Q: What does r²SCAN give for InAl2SnS6 (C2/c)?
A: The N(E_F) with SOC is 0.20 per eV per atom.

Q: What does r2SCAN+rVV10 give for ML SnSe2 in contact with VS2?
A: The ideal work of separation (unrelaxed) is 0.269 J m⁻², the height of the monolayer above the substrate surface is 3.295 Å, the work function Φ of the contact is 5.668 eV and the vacuum level shift on adding the 2D layer is -0.165 eV.

Task: estimate the r²SCAN result for rhombohedral Li2HgZnCl6 (R3).
Answer: E_above_hull 51 meV/atom, E_coh 2.72 eV per atom, crystal density 3.95 g/cc and formation energy E_f calculated with spin–orbit coupling (SOC) -1.430 eV per atom

Task: estimate the r²SCAN result for tetragonal Ca4AgAu3 (I4/mmm).
Answer: Drude plasma frequency 6.07 eV, √⟨v_F²⟩ 7.00 ×10⁵ m/s, λ × ρ_0 10.2 ×10⁻¹⁶ Ω m², plasma frequency along the direction where it is lowest 5.97 eV, maximum plasma energy ħω_p 6.12 eV and ρλ product along the best axis 9.99 ×10⁻¹⁶ Ω m²

Q: What does r2SCAN+rVV10 give for rhombohedral BaSrCuZn (R3m)?
A: The mean net atomic charge of Ba from Bader analysis is 0.84 e, the mean net atomic charge of Sr from Bader analysis is 0.85 e, the mean net atomic charge of Cu from Bader analysis is -0.95 e and the mean net atomic charge of Zn from Bader analysis is -0.74 e.

Task: estimate the r2SCAN+U result for double perovskite Ca2FeSbO6.
Answer: volume 11.7 Å³/atom

Q: What does r²SCAN give for orthorhombic Ca8BiSbTe4Br2 (C222)?
A: The theoretical energy band gap is 0.83 eV.

Task: estimate the HSE06 result for triclinic Mg4ZnCdSe6 (P1) (remark: doubtful: it includes the strain energy of another functional's geometry).
Answer: ΔE_mix vs. Cc Mg2CdSe3 and Cc Mg2ZnSe3 2.631 meV/atom

Q: What does r²SCAN give for KNaPdF6 (P312)?
A: The E_above_hull is 20 meV/atom, the E_coh is 3.53 eV per atom and the crystal density is 3.11 g/cc.

Q: What does r²SCAN give for tetragonal Ta8Rh (I4/mmm)?
A: The maximum phonon energy is 24 meV.

Q: What does r²SCAN give for Ba2VO2F5 (P-1)?
A: The hole mass 9° off [11−1] is 14 m₀.

Q: What does HSE06+SOC give for p-type carriers in orthorhombic thallium(I) orthovanadate (Tl3VO4) (Imm2)?
A: The thermopower at 900 K for a doping level of 1e+18 cm⁻³ is 725 μV K⁻¹, the thermopower at 900 K for a doping level of 1e+19 cm⁻³ is 527 μV K⁻¹, the thermopower at 900 K for a doping level of 1e+20 cm⁻³ is 331 μV K⁻¹ and the thermopower at 900 K for a doping level of 1e+21 cm⁻³ is 153 μV K⁻¹.